DFT results

Within DFT (r2SCAN), Ca₂Co₂Ga (Immm) is found to have a V/N of 19.5 Å^3/atom. CaReO₄Cl (C2/m) was studied in DFT (r2SCAN), where its V/N equals 20.8 Å^3/atom. Y₂Ag₂Al₃ (C2/m) was studied in DFT (r2SCAN), where its V/N equals 20.5 Å^3/atom. Ba₄Nd₂Cu₆O₁₃ (Fmmm) was studied in DFT (r2SCAN), where its V/N equals 14.4 Å^3/atom.